Calculated properties

magnesium cobalt bromide (Mg₂CoBr₆) [P3̄1m, #162] by r2SCAN+U+rVV10 => field gradient Vzz (Mg) 0.143 ×10²¹ V/m², field gradient's asymmetry (Mg) 0.00, quadrupole coupling size (Mg) 0.686 MHz, highest NQR line (Mg) 0.206 MHz, field gradient Vzz (Co) 8.21 ×10²¹ V/m², field gradient's asymmetry (Co) 0.00
AlGa₂N₂As [P3m1, #156], on the lattice of Ga2AlN2P by LDA+SOC => density of states within about 0.2 eV of the Fermi level 0.152 states/eV per atom
potassium scandium ruthenium oxide (K₂ScRuO₆) [Fm3̄m, #225], lanthanum incorporated on the scandium sublattice (LaSc), 1 in 4 by HSE12s (remark: doubtful: the cells may be in different spin or electronic states, so their differences needn't come from the stated change) => density of states within about 0.4 eV of the Fermi level 0.268 states/eV per atom
silver lithium rhodium hydride (Ag₂LiRhH₆) [Fm3̄m, #225] by vdW-DF3-opt1 => hole mass (harmonic mean over directions) 1.060 m_e, shear modulus (Hill average) 16.33 GPa, Young's modulus (Hill average) 45.77 GPa, elastic constant C11 105.8 GPa, elastic constant C12 63.25 GPa, elastic constant C44 13.66 GPa
Cs2TcICl5 [I4mm] by r2SCAN+rVV10 => hole mass (in the ab plane) 1.7 m_e, hole mass (along c) 6.3 m_e
strontium gold indium germanide (SrAuIn₂Ge) [I4mm, #107] by SevenNet-l3i5 (machine-learned potential) => elastic constant C44 6.09 GPa, Poisson's ratio (Hill average) 0.423, longitudinal speed of sound in a polycrystal 2.842 km/s, transverse speed of sound in a polycrystal 1.040 km/s, elastic Debye temperature 119.5 K
V-Co-Ni compound VCo₂Ni [R3̄m, #166] by r2SCAN + spin-orbit coupling => spin magnetisation 0.31 T
Co5Si [Cmmm] by r²SCAN => elastic constant (C11) 280 GPa, elastic constant (C12) 170 GPa, elastic constant (C13) 168 GPa, elastic constant (C22) 384 GPa, elastic constant (C23) 78.7 GPa, elastic constant (C33) 394 GPa
Sc-Au compound Sc₅Au₃ [P6₃/mcm, #193] by r²SCAN => interband ε2 (0.5 eV) 87, interband ε2 (0.75 eV) 42, interband ε2 (1 eV) 44, interband ε2 (1.25 eV) 29, interband ε2 (1.5 eV) 19, interband ε2 (2 eV) 16
cubic SrSe(100)/antifluorite Mg₂Si(110) interface by r2SCAN+rVV10 => work of separation 0.868 J/m², shortest distance across 2.84 Å, interface dipole -1.70 eV
SiH on ZrS3 by r2SCAN+rVV10 => binding energy 9.90 meV/Å², spacing 2.619 Å, interface dipole 0.018 eV
hafnium aluminum arsenide (Hf₄AlAs) [I422, #97] by r²SCAN => reflectance (450 nm) 46 %, reflectance (550 nm) 49 %, reflectance (633 nm) 48 %, reflectance (650 nm) 48 %
C16H16CdN6O8 [P-1], electrons by HSE06 + spin-orbit coupling (remark: The electrons are so heavy that they may hop rather than move in bands, which the calculation assumes) => Seebeck coefficient at 900 K (doping 1e+18 per cm³) -759 μV/K, Seebeck coefficient at 900 K (doping 1e+19 per cm³) -560 μV/K, Seebeck coefficient at 900 K (doping 1e+20 per cm³) -361 μV/K, Seebeck coefficient at 900 K (doping 1e+21 per cm³) -153 μV/K
Ba-Mg-Ag-Bi compound Ba₂MgAg₃Bi₄ [P4̄m2, #115] by r2SCAN+rVV10 => mean Bader charge (Ba) 1.31 e, mean Bader charge (Mg) 1.50 e, mean Bader charge (Ag) -0.30 e, mean Bader charge (Bi) -0.80 e
manganese cobalt indium nitride (MnCo₂InN) [P4/mmm, #123] by MACE-MPA-0 (machine-learned potential) (remark: without LO-TO splitting) => top optical phonon 477 cm-1
beta-SrNH, lanthanum incorporated on the strontium sublattice (LaSr) by r2SCAN with HSE06 band edges => transition level above valence band (+1/0) 3.16 eV, transition level below conduction band (+1/0) 0.01 eV